Computed values

HfPdAu2 (space group Pmmn) | Ziman's formula (on r²SCAN's electron-phonon coupling, with PBEsol's spin-orbit correction) | phonon-limited TCR at room temperature (r2SCAN, including any SOC correction): 0.345 % per K
Sc5SbSe5 (space group Cm), spin-orbit: if heavy | Ziman's formula (on r²SCAN's electron-phonon coupling, with PBEsol's spin-orbit correction) | phonon-limited TCR at room temperature (r2SCAN, including any SOC correction): 0.369 % per K